Simulation summary

| crystal | symmetry | case | method | frequency below which heat is carried in 100 nm grains (50%) [cm-1] | frequency below which heat is carried in 100 nm grains (90%) [cm-1] |
|---|---|---|---|---|---|
| MgAl2Te2Se2 | P1 | at 600 K | r2SCAN+rVV10 | 44 | 97 |
| SrZnSb | C2/m | at 600 K | r2SCAN+rVV10 | 44 | 99 |
| Ba₂VO(PO₄)₂ | C2/c | at 300 kelvin | r2SCAN+U | 59 | 431 |
| Sr3Cr2O6 | I4/mmm | at 300 K | r2SCAN+U | 102 | 374 |